GaAlO$_{3}$ (space group R32, No. 155) | DFT (PBEsol) | volume of the conventional unit cell (hexagonal axes, 30 atoms): 273.1 Å³
Sr3Zn6Ga3PbGe2 (space group Fmm2) | PET-OMat-S (machine-learned potential) | cell volume V (60 atoms): 1310 Å³ | volume per atom: 21.84 Å³